ScZn5 (space group F-43m), on the lattice of ScCu5 | PET-OMat-S (machine-learned potential) | lowest optical phonon at the zone centre (negative if imaginary) 86.36 cm⁻¹
Hf2SiN (space group P63/mmc) | HSE06 | lowest optical phonon at the zone centre (negative if imaginary) 69.91 cm⁻¹
V2TaC2 (space group C2/c) | PBEsol | lowest optical phonon at the zone centre (negative if imaginary) 146.6 cm⁻¹ | electron-phonon coupling constant λ 0.334 | electrons' mean free path at 300 K 5.596 nm
Co2 Si3 V1 (space group P-4m2, tetragonal) | PET-OMat-S (machine-learned potential) | lowest optical phonon at the zone centre (negative if imaginary) 189.2 cm⁻¹
ordered Cd0.6Mg0.4S0.2Te0.8 (space group R3m, rhombohedral) | PBEsol | lowest optical phonon at the zone centre (negative if imaginary) 21.51 cm⁻¹
C1 N2 Ta1 W2 (space group Cm, monoclinic) | SevenNet-0 (machine-learned potential) | lowest optical phonon at the zone centre (negative if imaginary) 97.37 cm⁻¹
FeAsTe (space group P21/c), -2% uniaxial strain along [010] | N12 | lowest optical phonon at the zone centre (negative if imaginary) 100.8 cm⁻¹
In3N2 (space group R-3m) | HSE06+D3(BJ) | lowest optical phonon at the zone centre (negative if imaginary) 82.53 cm⁻¹
HfMoGe (space group Pnma), +1.5% uniaxial strain along [010] | r2SCAN | lowest optical phonon at the zone centre (negative if imaginary) 86.22 cm⁻¹
Br1 H1 I1 Y1 (space group P63mc, hexagonal), +2% strain along the [0001] axis, no transverse cell relaxation | PET-OMAD-S+D3(BJ) (machine-learned potential) | lowest optical phonon at the zone centre (negative if imaginary) 20.41 cm⁻¹
ordered BeSn0.5Ge0.5As2 (space group I-4, tetragonal), (001) in-plane biaxial strain of -1% | PET-OMat-S (machine-learned potential) | lowest optical phonon at the zone centre (negative if imaginary) 85.06 cm⁻¹
In1 Lu1 Te2 (space group R3m, rhombohedral) | PBEsol | lowest optical phonon at the zone centre (negative if imaginary) 52.52 cm⁻¹
HfZrCSe (space group P-6m2) | PET-OMAD-S (machine-learned potential) | lowest optical phonon at the zone centre (negative if imaginary) 79.45 cm⁻¹
Hf1 Lu3 Pd4 (space group Cm, monoclinic), uniaxial strain ε = +0.8% along [001] | PBEsol | lowest optical phonon at the zone centre (negative if imaginary) 24.19 cm⁻¹
Mg1 Se2 Te1 Zn2 (space group P3m1, trigonal) | PBEsol | lowest optical phonon at the zone centre (negative if imaginary) 33.38 cm⁻¹ | mean lattice thermal conductivity at 300 K 6.451 W/(m K) | lattice thermal conductivity across the c axis at 300 K 6.908 W/(m K) | lattice thermal conductivity along the c axis at 300 K 5.537 W/(m K) | mean lattice thermal conductivity at 300 K with a single isotope of each element 6.689 W/(m K)
CsTiO6Cl (space group P312), +2.4% biaxial strain in the (0001) plane | r2SCAN+D3(BJ)-ATM | lowest optical phonon at the zone centre (negative if imaginary) 62.27 cm⁻¹ | mean electronic relative permittivity 3.687 | long-wavelength refractive index (mean over directions) 1.920